## samarium(III) oxide in P-3m1
r²SCAN results
Pugh's ductility index (B/G): 2.84
speed of longitudinal sound waves: 5.17 km/s
speed of sound (transverse waves): 2.53 km/s
average sound velocity: 2.84 km/s
Debye temp.: 346 K
minimum lattice thermal conductivity κ_min: 0.95 W/(m K)
experiment: Sm2O3 (phase not stated): Debye temperature 426 K

## Ti2AuGa3 in Imm2
r²SCAN results
remark: metallic, and in good metals electrons carry most of the heat
Pugh's ductility index (B/G): 2.04
speed of longitudinal sound waves: 5.00 km/s
speed of sound (transverse waves): 2.72 km/s
average sound velocity: 3.04 km/s
Debye temp.: 360 K
minimum lattice thermal conductivity κ_min: 0.92 W/(m K)

## La2Ni2Te in P-6m2
r2SCAN+rVV10 results
remark: metallic, and in good metals electrons carry most of the heat
Pugh's ductility index (B/G): 4.39
speed of longitudinal sound waves: 3.71 km/s
speed of sound (transverse waves): 1.55 km/s
average sound velocity: 1.75 km/s
Debye temp.: 179 K
minimum lattice thermal conductivity κ_min: 0.44 W/(m K)

## Sc4CoNi2Zn in R-3m
r²SCAN results
remark: metallic, and in good metals electrons carry most of the heat
Pugh's ductility index (B/G): 1.85
speed of longitudinal sound waves: 5.65 km/s
speed of sound (transverse waves): 3.16 km/s
average sound velocity: 3.52 km/s
Debye temp.: 413 K
minimum lattice thermal conductivity κ_min: 1.0 W/(m K)

## Ca2CdTeO6 in P21/c
r²SCAN results
Pugh's ductility index (B/G): 2.32
speed of longitudinal sound waves: 6.24 km/s
speed of sound (transverse waves): 3.26 km/s
average sound velocity: 3.65 km/s
Debye temp.: 465 K
minimum lattice thermal conductivity κ_min: 1.3 W/(m K)

## Sc3ZnIn in Cmcm
r²SCAN results
remark: metallic, and in good metals electrons carry most of the heat
Pugh's ductility index (B/G): 1.79
speed of longitudinal sound waves: 5.06 km/s
speed of sound (transverse waves): 2.86 km/s
average sound velocity: 3.18 km/s
Debye temp.: 341 K
minimum lattice thermal conductivity κ_min: 0.78 W/(m K)

## Y7Al in Fm-3m
r²SCAN results
remark: metallic, and in good metals electrons carry most of the heat
Pugh's ductility index (B/G): 1.73
speed of longitudinal sound waves: 4.14 km/s
speed of sound (transverse waves): 2.37 km/s
average sound velocity: 2.63 km/s
Debye temp.: 250 K
minimum lattice thermal conductivity κ_min: 0.50 W/(m K)

## MgRh5Zn4 in P4/mmm
r²SCAN results
remark: metallic, and in good metals electrons carry most of the heat
Pugh's ductility index (B/G): 2.22
speed of longitudinal sound waves: 5.38 km/s
speed of sound (transverse waves): 2.85 km/s
average sound velocity: 3.19 km/s
Debye temp.: 398 K
minimum lattice thermal conductivity κ_min: 1.1 W/(m K)

## SrPdIrO6 in P-31c
r²SCAN results
Pugh's ductility index (B/G): 2.46
speed of longitudinal sound waves: 4.98 km/s
speed of sound (transverse waves): 2.56 km/s
average sound velocity: 2.86 km/s
Debye temp.: 354 K
minimum lattice thermal conductivity κ_min: 0.97 W/(m K)

## SrAsH in R3m
r²SCAN results
Pugh's ductility index (B/G): 1.57
speed of longitudinal sound waves: 4.09 km/s
speed of sound (transverse waves): 2.40 km/s
average sound velocity: 2.66 km/s
Debye temp.: 281 K
minimum lattice thermal conductivity κ_min: 0.62 W/(m K)

## ZrTi6Sn4 in R-3m
r²SCAN results
remark: metallic, and in good metals electrons carry most of the heat
Pugh's ductility index (B/G): 2.24
speed of longitudinal sound waves: 5.12 km/s
speed of sound (transverse waves): 2.71 km/s
average sound velocity: 3.03 km/s
Debye temp.: 335 K
minimum lattice thermal conductivity κ_min: 0.81 W/(m K)

## MgVBO4 in Cmcm
r2SCAN+U results
Pugh's ductility index (B/G): 2.43
speed of longitudinal sound waves: 9.06 km/s
speed of sound (transverse waves): 4.67 km/s
average sound velocity: 5.23 km/s
Debye temp.: 750 K
minimum lattice thermal conductivity κ_min: 2.4 W/(m K)

## AgBi2IrO8 in Cmmm
r²SCAN results
remark: metallic, and in good metals electrons carry most of the heat
Pugh's ductility index (B/G): 2.81
speed of longitudinal sound waves: 4.70 km/s
speed of sound (transverse waves): 2.31 km/s
average sound velocity: 2.59 km/s
Debye temp.: 326 K
minimum lattice thermal conductivity κ_min: 0.92 W/(m K)

## Sc2FeGe2 in C2/m
r²SCAN results
remark: metallic, and in good metals electrons carry most of the heat
Pugh's ductility index (B/G): 1.58
speed of longitudinal sound waves: 5.84 km/s
speed of sound (transverse waves): 3.43 km/s
average sound velocity: 3.80 km/s
Debye temp.: 436 K
minimum lattice thermal conductivity κ_min: 1.0 W/(m K)

## SrMgPt in P4/nmm
r²SCAN results
remark: metallic, and in good metals electrons carry most of the heat
Pugh's ductility index (B/G): 2.02
speed of longitudinal sound waves: 3.55 km/s
speed of sound (transverse waves): 1.94 km/s
average sound velocity: 2.16 km/s
Debye temp.: 221 K
minimum lattice thermal conductivity κ_min: 0.49 W/(m K)

## sodium tetraiodoindate in P2_1/c
r2SCAN+rVV10 results
Pugh's ductility index (B/G): 1.82
speed of longitudinal sound waves: 1.99 km/s
speed of sound (transverse waves): 1.12 km/s
average sound velocity: 1.25 km/s
Debye temp.: 108 K
minimum lattice thermal conductivity κ_min: 0.20 W/(m K)

## SrMgZn2In2 in P-3m1
r²SCAN results
remark: metallic, and in good metals electrons carry most of the heat
Pugh's ductility index (B/G): 3.08
speed of longitudinal sound waves: 3.50 km/s
speed of sound (transverse waves): 1.67 km/s
average sound velocity: 1.88 km/s
Debye temp.: 194 K
minimum lattice thermal conductivity κ_min: 0.46 W/(m K)

## Ag2RuO2F4 in C2/m
r2SCAN+rVV10 results
Pugh's ductility index (B/G): 3.94
speed of longitudinal sound waves: 2.55 km/s
speed of sound (transverse waves): 1.11 km/s
average sound velocity: 1.25 km/s
Debye temp.: 156 K
minimum lattice thermal conductivity κ_min: 0.47 W/(m K)

## Hf4FeCu3 in Pmmm
r²SCAN results
remark: metallic, and in good metals electrons carry most of the heat
Pugh's ductility index (B/G): 3.00
speed of longitudinal sound waves: 4.05 km/s
speed of sound (transverse waves): 1.95 km/s
average sound velocity: 2.19 km/s
Debye temp.: 256 K
minimum lattice thermal conductivity κ_min: 0.68 W/(m K)

## HoIrIn in P-62m
r²SCAN results
remark: metallic, and in good metals electrons carry most of the heat
Pugh's ductility index (B/G): 3.27
speed of longitudinal sound waves: 3.72 km/s
speed of sound (transverse waves): 1.73 km/s
average sound velocity: 1.95 km/s
Debye temp.: 211 K
minimum lattice thermal conductivity κ_min: 0.53 W/(m K)

## CaZr2Ir2 in I4/mmm
r²SCAN results
remark: metallic, and in good metals electrons carry most of the heat
Pugh's ductility index (B/G): 3.73
speed of longitudinal sound waves: 4.34 km/s
speed of sound (transverse waves): 1.93 km/s
average sound velocity: 2.18 km/s
Debye temp.: 230 K
minimum lattice thermal conductivity κ_min: 0.57 W/(m K)

## BiNi2SbO6 in R3
r2SCAN+U results
Pugh's ductility index (B/G): 2.38
speed of longitudinal sound waves: 5.69 km/s
speed of sound (transverse waves): 2.95 km/s
average sound velocity: 3.31 km/s
Debye temp.: 431 K
minimum lattice thermal conductivity κ_min: 1.2 W/(m K)

## ZrAgGa in P-62m
r²SCAN results
remark: metallic, and in good metals electrons carry most of the heat
Pugh's ductility index (B/G): 1.97
speed of longitudinal sound waves: 5.04 km/s
speed of sound (transverse waves): 2.77 km/s
average sound velocity: 3.09 km/s
Debye temp.: 349 K
minimum lattice thermal conductivity κ_min: 0.85 W/(m K)

## Zr2Ni3Al in P63/mmc
r²SCAN results
remark: metallic, and in good metals electrons carry most of the heat
Pugh's ductility index (B/G): 2.14
speed of longitudinal sound waves: 5.92 km/s
speed of sound (transverse waves): 3.18 km/s
average sound velocity: 3.55 km/s
Debye temp.: 433 K
minimum lattice thermal conductivity κ_min: 1.1 W/(m K)